crystal	space group	case	functional	remark	result
tricadmium silicate	No. 129	lithium-for-cadmium substitution (Li_Cd), 4d site at (0, 0, 0)	DD-RSH-CAM	further charges may be stable	(0/−1) charge transition level above the VBM 2.09 eV; (0/−1) charge transition level below the CBM 1.64 eV
Ag8InGa4	No. 12	-	r2SCAN	-	ε″ (interband, 0.5 eV) 136; ε″ (interband, 0.75 eV) 89; ε″ (interband, 1 eV) 53; ε″ (interband, 1.25 eV) 32; ε″ (interband, 1.5 eV) 24; ε″ (interband, 2 eV) 16
HfCr2Al5	No. 139	-	r2SCAN	-	ε″ (interband, 0.5 eV) 37; ε″ (interband, 0.75 eV) 28; ε″ (interband, 1 eV) 36; ε″ (interband, 1.25 eV) 36; ε″ (interband, 1.5 eV) 29; ε″ (interband, 2 eV) 24
ZnO	P63mc	-	r2SCAN	signs depend on the cell's orientation	Pockels coefficient r33 4.28 pm/V; Pockels coefficient r13 -2.13 pm/V; Pockels coefficient r51 -2.01 pm/V